Computed values

compound	symmetry	functional	remark	result
BaAl$_{2}$(CO$_{3}$)$_{2}$(OH)$_{4}$·3H$_{2}$O	P$\bar{1}$	r²SCAN+rVV10 shifted to the HSE06 gap	-	direct optical absorption onset E$_{onset}$ at 1 μm⁻¹ 7.85 eV; calculated E$_{onset}$ − E$_{g}$ 0.46 eV; direct optical absorption onset E$_{onset}$ at 10 μm⁻¹ 8.34 eV; direct optical absorption coefficient α at λ = 589 nm 0.00 per μm; ideal solar cell efficiency η (thickness L = 0.5 μm, direct absorption) 0.0 %
Na3Y2BiSe6	C2/m	r²SCAN+rVV10 shifted to the HSE06 gap	-	direct optical absorption onset E$_{onset}$ at 1 μm⁻¹ 3.55 eV; calculated E$_{onset}$ − E$_{g}$ 0.39 eV; direct optical absorption onset E$_{onset}$ at 10 μm⁻¹ 3.65 eV; direct optical absorption coefficient α at λ = 589 nm 0.00 per μm; ideal solar cell efficiency η (thickness L = 0.5 μm, direct absorption) 1.0 %
RbCaInCl6	P-31c	r²SCAN+rVV10 shifted to the HSE06 gap	-	direct optical absorption onset E$_{onset}$ at 1 μm⁻¹ 5.53 eV; calculated E$_{onset}$ − E$_{g}$ 0.13 eV; direct optical absorption onset E$_{onset}$ at 10 μm⁻¹ 5.71 eV; direct optical absorption coefficient α at λ = 589 nm 0.00 per μm; ideal solar cell efficiency η (thickness L = 0.5 μm, direct absorption) 0.0 %
RbTlClF	P3m1	r²SCAN+rVV10 shifted to the HSE06 gap	-	direct optical absorption onset E$_{onset}$ at 1 μm⁻¹ 4.74 eV; calculated E$_{onset}$ − E$_{g}$ 0.09 eV; direct optical absorption onset E$_{onset}$ at 10 μm⁻¹ 4.82 eV; direct optical absorption coefficient α at λ = 589 nm 0.00 per μm; ideal solar cell efficiency η (thickness L = 0.5 μm, direct absorption) 0.0 %
C10H6Cl6CoN2	P-4b2	r²SCAN+rVV10 shifted to the HSE06 gap	-	direct optical absorption onset E$_{onset}$ at 1 μm⁻¹ 4.35 eV; calculated E$_{onset}$ − E$_{g}$ 0.36 eV; direct optical absorption coefficient α at λ = 589 nm 0.00 per μm; ideal solar cell efficiency η (thickness L = 0.5 μm, direct absorption) 0.0 %
Rb$_{3}$SiTe$_{3}$	C2/m	r²SCAN+rVV10 shifted to the HSE06 gap	-	direct optical absorption onset E$_{onset}$ at 1 μm⁻¹ 2.89 eV; calculated E$_{onset}$ − E$_{g}$ 0.33 eV; direct optical absorption onset E$_{onset}$ at 10 μm⁻¹ 3.20 eV; direct optical absorption coefficient α at λ = 589 nm 0.00 per μm; ideal solar cell efficiency η (thickness L = 0.5 μm, direct absorption) 5.3 %
K$_{3}$Mg$_{2}$SnCl$_{9}$	P$\bar{3}$m1	r²SCAN+rVV10 shifted to the HSE06 gap	-	direct optical absorption onset E$_{onset}$ at 1 μm⁻¹ 4.51 eV; calculated E$_{onset}$ − E$_{g}$ 0.32 eV; direct optical absorption onset E$_{onset}$ at 10 μm⁻¹ 4.52 eV; direct optical absorption coefficient α at λ = 589 nm 0.00 per μm; ideal solar cell efficiency η (thickness L = 0.5 μm, direct absorption) 0.0 %
AlCl3	C2/m	r²SCAN+rVV10 shifted to the HSE06 gap	-	direct optical absorption onset E$_{onset}$ at 1 μm⁻¹ 7.04 eV; calculated E$_{onset}$ − E$_{g}$ 0.45 eV; direct optical absorption onset E$_{onset}$ at 10 μm⁻¹ 7.34 eV; direct optical absorption coefficient α at λ = 589 nm 0.00 per μm; ideal solar cell efficiency η (thickness L = 0.5 μm, direct absorption) 0.0 %
Na$_{2}$CrH$_{2}$F$_{8}$	C2/m	r²SCAN+U shifted to the HSE06 gap	-	direct optical absorption onset E$_{onset}$ at 1 μm⁻¹ 5.04 eV; calculated E$_{onset}$ − E$_{g}$ 1.64 eV; direct optical absorption onset E$_{onset}$ at 10 μm⁻¹ 5.17 eV; direct optical absorption coefficient α at λ = 589 nm 0.00 per μm; ideal solar cell efficiency η (thickness L = 0.5 μm, direct absorption) 0.4 %
Rb$_{2}$Na$_{3}$InO$_{4}$	Pnnm	r²SCAN shifted to the HSE06 gap	-	direct optical absorption onset E$_{onset}$ at 1 μm⁻¹ 3.53 eV; calculated E$_{onset}$ − E$_{g}$ 0.04 eV; direct optical absorption onset E$_{onset}$ at 10 μm⁻¹ 4.12 eV; direct optical absorption coefficient α at λ = 589 nm 0.00 per μm; ideal solar cell efficiency η (thickness L = 0.5 μm, direct absorption) 1.2 %
Mn$_{2}$IBrCl$_{2}$	R3m	r²SCAN+U+rVV10 shifted to the HSE06 gap	-	direct optical absorption onset E$_{onset}$ at 1 μm⁻¹ 4.20 eV; calculated E$_{onset}$ − E$_{g}$ 1.22 eV; direct optical absorption onset E$_{onset}$ at 10 μm⁻¹ 4.62 eV; direct optical absorption coefficient α at λ = 589 nm 0.00 per μm; ideal solar cell efficiency η (thickness L = 0.5 μm, direct absorption) 0.1 %
TlBiMnF$_{6}$	P$\bar{3}$1c	r²SCAN+U shifted to the HSE06 gap	-	direct optical absorption onset E$_{onset}$ at 1 μm⁻¹ 4.89 eV; calculated E$_{onset}$ − E$_{g}$ 0.17 eV; direct optical absorption onset E$_{onset}$ at 10 μm⁻¹ 5.02 eV; direct optical absorption coefficient α at λ = 589 nm 0.00 per μm; ideal solar cell efficiency η (thickness L = 0.5 μm, direct absorption) 0.0 %
TiOF$_{2}$	C222$_{1}$	r²SCAN shifted to the HSE06 gap	-	direct optical absorption onset E$_{onset}$ at 1 μm⁻¹ 5.05 eV; calculated E$_{onset}$ − E$_{g}$ 0.00 eV; direct optical absorption onset E$_{onset}$ at 10 μm⁻¹ 5.06 eV; direct optical absorption coefficient α at λ = 589 nm 0.00 per μm; ideal solar cell efficiency η (thickness L = 0.5 μm, direct absorption) 0.0 %
Sr$_{3}$Be$_{2}$O$_{5}$	P2$_{1}$/c	r²SCAN shifted to the HSE06 gap	-	direct optical absorption onset E$_{onset}$ at 1 μm⁻¹ 5.72 eV; calculated E$_{onset}$ − E$_{g}$ 0.27 eV; direct optical absorption onset E$_{onset}$ at 10 μm⁻¹ 6.60 eV; direct optical absorption coefficient α at λ = 589 nm 0.00 per μm; ideal solar cell efficiency η (thickness L = 0.5 μm, direct absorption) 0.0 %
VB$_{4}$O$_{7}$	Cmcm	r²SCAN+U shifted to the HSE06 gap	-	direct optical absorption onset E$_{onset}$ at 1 μm⁻¹ 3.83 eV; calculated E$_{onset}$ − E$_{g}$ 0.10 eV; direct optical absorption onset E$_{onset}$ at 10 μm⁻¹ 8.11 eV; direct optical absorption coefficient α at λ = 589 nm 0.00 per μm; ideal solar cell efficiency η (thickness L = 0.5 μm, direct absorption) 0.2 %
ScIn(AsO$_{4}$)$_{2}$	I$\bar{4}$m2	r²SCAN shifted to the HSE06 gap	-	direct optical absorption onset E$_{onset}$ at 1 μm⁻¹ 5.41 eV; calculated E$_{onset}$ − E$_{g}$ 0.55 eV; direct optical absorption onset E$_{onset}$ at 10 μm⁻¹ 6.04 eV; direct optical absorption coefficient α at λ = 589 nm 0.00 per μm; ideal solar cell efficiency η (thickness L = 0.5 μm, direct absorption) 0.0 %
GaHfF$_{5}$	C2/c	r²SCAN shifted to the HSE06 gap	-	direct optical absorption onset E$_{onset}$ at 1 μm⁻¹ 5.27 eV; calculated E$_{onset}$ − E$_{g}$ 0.05 eV; direct optical absorption onset E$_{onset}$ at 10 μm⁻¹ 5.51 eV; direct optical absorption coefficient α at λ = 589 nm 0.00 per μm; ideal solar cell efficiency η (thickness L = 0.5 μm, direct absorption) 0.0 %
ZnMnSiO$_{4}$	Cmcm	r²SCAN+U shifted to the HSE06 gap	-	direct optical absorption onset E$_{onset}$ at 1 μm⁻¹ 4.48 eV; calculated E$_{onset}$ − E$_{g}$ 1.14 eV; direct optical absorption onset E$_{onset}$ at 10 μm⁻¹ 5.84 eV; direct optical absorption coefficient α at λ = 589 nm 0.00 per μm; ideal solar cell efficiency η (thickness L = 0.5 μm, direct absorption) 0.1 %
C$_{8}$H$_{8}$N$_{2}$	P2$_{1}$2$_{1}$2$_{1}$	r²SCAN+rVV10 shifted to the HSE06 gap	-	direct optical absorption onset E$_{onset}$ at 1 μm⁻¹ 3.94 eV; calculated E$_{onset}$ − E$_{g}$ 0.09 eV; direct optical absorption onset E$_{onset}$ at 10 μm⁻¹ 4.00 eV; direct optical absorption coefficient α at λ = 589 nm 0.00 per μm; ideal solar cell efficiency η (thickness L = 0.5 μm, direct absorption) 0.1 %
Co2O3	R-3c	r²SCAN+U shifted to the HSE06 gap	-	direct optical absorption onset E$_{onset}$ at 1 μm⁻¹ 3.73 eV; calculated E$_{onset}$ − E$_{g}$ 0.09 eV; direct optical absorption onset E$_{onset}$ at 10 μm⁻¹ 3.76 eV; direct optical absorption coefficient α at λ = 589 nm 0.00 per μm; ideal solar cell efficiency η (thickness L = 0.5 μm, direct absorption) 0.4 %
SrZnF$_{4}$	P2$_{1}$/c	r²SCAN shifted to the HSE06 gap	-	direct optical absorption onset E$_{onset}$ at 1 μm⁻¹ 8.15 eV; calculated E$_{onset}$ − E$_{g}$ 1.19 eV; direct optical absorption onset E$_{onset}$ at 10 μm⁻¹ 8.64 eV; direct optical absorption coefficient α at λ = 589 nm 0.00 per μm; ideal solar cell efficiency η (thickness L = 0.5 μm, direct absorption) 0.0 %
C$_{12}$H$_{32}$N$_{2}$O$_{9}$	C2	r²SCAN+rVV10 shifted to the HSE06 gap	-	direct optical absorption onset E$_{onset}$ at 1 μm⁻¹ 6.96 eV; calculated E$_{onset}$ − E$_{g}$ 0.18 eV; direct optical absorption onset E$_{onset}$ at 10 μm⁻¹ 7.93 eV; direct optical absorption coefficient α at λ = 589 nm 0.00 per μm; ideal solar cell efficiency η (thickness L = 0.5 μm, direct absorption) 0.0 %
Tl$_{3}$IF$_{2}$	P2$_{1}$/m	r²SCAN+rVV10 shifted to the HSE06 gap	-	direct optical absorption onset E$_{onset}$ at 1 μm⁻¹ 3.50 eV; calculated E$_{onset}$ − E$_{g}$ 0.35 eV; direct optical absorption onset E$_{onset}$ at 10 μm⁻¹ 3.67 eV; direct optical absorption coefficient α at λ = 589 nm 0.00 per μm; ideal solar cell efficiency η (thickness L = 0.5 μm, direct absorption) 1.2 %
HoI$_{2}$Cl	C2/m	r²SCAN+rVV10 shifted to the HSE06 gap	4f levels left out	direct optical absorption onset E$_{onset}$ at 1 μm⁻¹ 4.20 eV; calculated E$_{onset}$ − E$_{g}$ 0.37 eV; direct optical absorption onset E$_{onset}$ at 10 μm⁻¹ 4.39 eV; direct optical absorption coefficient α at λ = 589 nm 0.00 per μm; ideal solar cell efficiency η (thickness L = 0.5 μm, direct absorption) 0.0 %
K$_{2}$TlYO$_{4}$	P2/m	r²SCAN shifted to the HSE06 gap	-	direct optical absorption onset E$_{onset}$ at 1 μm⁻¹ 2.96 eV; calculated E$_{onset}$ − E$_{g}$ 0.32 eV; direct optical absorption onset E$_{onset}$ at 10 μm⁻¹ 3.75 eV; direct optical absorption coefficient α at λ = 589 nm 0.00 per μm; ideal solar cell efficiency η (thickness L = 0.5 μm, direct absorption) 4.5 %
Na$_{3}$PO$_{3}$S	R3c	r²SCAN shifted to the HSE06 gap	-	direct optical absorption onset E$_{onset}$ at 1 μm⁻¹ 5.83 eV; calculated E$_{onset}$ − E$_{g}$ 0.38 eV; direct optical absorption onset E$_{onset}$ at 10 μm⁻¹ 6.71 eV; direct optical absorption coefficient α at λ = 589 nm 0.00 per μm; ideal solar cell efficiency η (thickness L = 0.5 μm, direct absorption) 0.0 %
ZnBeS$_{2}$	P3m1	r²SCAN shifted to the HSE06 gap	-	direct optical absorption onset E$_{onset}$ at 1 μm⁻¹ 4.50 eV; calculated E$_{onset}$ − E$_{g}$ 0.28 eV; direct optical absorption onset E$_{onset}$ at 10 μm⁻¹ 5.52 eV; direct optical absorption coefficient α at λ = 589 nm 0.00 per μm; ideal solar cell efficiency η (thickness L = 0.5 μm, direct absorption) 0.0 %
AcSnRuO$_{6}$	P$\bar{3}$1c	r²SCAN shifted to the HSE06 gap	-	direct optical absorption onset E$_{onset}$ at 1 μm⁻¹ 2.89 eV; calculated E$_{onset}$ − E$_{g}$ 0.21 eV; direct optical absorption onset E$_{onset}$ at 10 μm⁻¹ 3.16 eV; direct optical absorption coefficient α at λ = 589 nm 0.00 per μm; ideal solar cell efficiency η (thickness L = 0.5 μm, direct absorption) 5.5 %
Na$_{2}$IrH$_{7}$	C2/c	r²SCAN+rVV10 shifted to the HSE06 gap	-	direct optical absorption onset E$_{onset}$ at 1 μm⁻¹ 5.21 eV; calculated E$_{onset}$ − E$_{g}$ 0.52 eV; direct optical absorption onset E$_{onset}$ at 10 μm⁻¹ 5.89 eV; direct optical absorption coefficient α at λ = 589 nm 0.00 per μm; ideal solar cell efficiency η (thickness L = 0.5 μm, direct absorption) 0.0 %
C$_{12}$H$_{25}$Cl$_{3}$CuN$_{4}$	R3	r²SCAN+rVV10 shifted to the HSE06 gap	-	direct optical absorption onset E$_{onset}$ at 1 μm⁻¹ 3.31 eV; calculated E$_{onset}$ − E$_{g}$ 0.30 eV; direct optical absorption onset E$_{onset}$ at 10 μm⁻¹ 3.35 eV; direct optical absorption coefficient α at λ = 589 nm 0.00 per μm; ideal solar cell efficiency η (thickness L = 0.5 μm, direct absorption) 1.3 %
TlFeCrF$_{6}$	Cc	r²SCAN+U shifted to the HSE06 gap	-	direct optical absorption onset E$_{onset}$ at 1 μm⁻¹ 4.21 eV; calculated E$_{onset}$ − E$_{g}$ 0.88 eV; direct optical absorption onset E$_{onset}$ at 10 μm⁻¹ 6.07 eV; direct optical absorption coefficient α at λ = 589 nm 0.00 per μm; ideal solar cell efficiency η (thickness L = 0.5 μm, direct absorption) 0.0 %
K$_{3}$CoF$_{6}$	C2/m	r²SCAN+U shifted to the HSE06 gap	-	direct optical absorption onset E$_{onset}$ at 1 μm⁻¹ 5.23 eV; calculated E$_{onset}$ − E$_{g}$ 1.05 eV; direct optical absorption onset E$_{onset}$ at 10 μm⁻¹ 5.45 eV; direct optical absorption coefficient α at λ = 589 nm 0.00 per μm; ideal solar cell efficiency η (thickness L = 0.5 μm, direct absorption) 0.0 %